We ran PBEsol on InTe-II (remark: doubtful) and found that its density of states within about 0.4 eV of the Fermi level is 0.495 states/eV per atom.